Simulation summary

* chalcopyrite-type CuPN2: full matrix elements in PBEsol, on HSE06's bands electron mobility μe (full matrix elements) 700 cm2/V·s, mobility of holes computed using the full matrix elements 15 cm2/V·s